Crystal; Symmetry; Case; Method; Remark; Result
Pd12InSb3; P4/mmm; -; DFT (r2SCAN); -; "Sb 5s orbital occupancy per atom 1.6; centroid of the occupied Sb 5s PDOS (E_F = 0) -10.12 eV; Sb 5p orbital occupancy per atom 3.0; centroid of the occupied Sb 5p PDOS (E_F = 0) -5.10 eV"
monoclinic double perovskite Sr2InNbO6; -; F dopant on an O site, on the 4e position, fractional coordinates 0.26, 0.73, 0.46; hybrid DFT (HSE06); further charges may be stable; "(0/+1) defect level above the top of the valence band 4.45 eV; (0/+1) defect level below the bottom of the conduction band 0.83 eV"
M-Nb2O5; I4/mmm; neutral O vacancy, site 8h at 0.07 0.07 0, O-rich; DFT (r2SCAN); -; "ΔE_f without atomic relaxation 5.80 eV; ΔM_tot 0.0 μB"
rutile TiO2; -; F dopant on an O site; r²SCAN with HSE06 band edges; further charges may be stable; emission FWHM at 300 K for hole capture in charge state 0 0.59 eV
Rb3LaV2O8; P2_1/m, No. 11; -; DFT (r2SCAN); -; "average QTAIM charge of Rb 0.86 e; average QTAIM charge of La 2.24 e; average QTAIM charge of V 2.21 e; average QTAIM charge of O -1.16 e"
Cs4Y3NpTe8; R-3m, No. 166; -; r²SCAN+rVV10; -; "distance between the nearest yttrium and tellurium atoms 3.11 Å; distance between the nearest neptunium and tellurium atoms 3.16 Å; distance between the nearest cesium and tellurium atoms 3.75 Å"
ordered BaAu2In0.5Al1.5; P-4m2, No. 115; -; DFT (r2SCAN); -; "partial DOS of Ba 5d states at E_F per eV and Ba atom 0.77; partial DOS of Au 5d states at E_F per eV and Au atom 0.097; partial DOS of In 5s states at E_F per eV and In atom 0.033; partial DOS of In 5p states at E_F per eV and In atom 0.61; partial DOS of Al 3p states at E_F per eV and Al atom 0.79"
LaSb(100) (Fm-3m) on top of BaSiF6(11-20) (R-3m); -; -; r²SCAN+rVV10; -; "minimum distance across the interface d_min 2.66 Å; interface dipole (ID) 0.42 eV"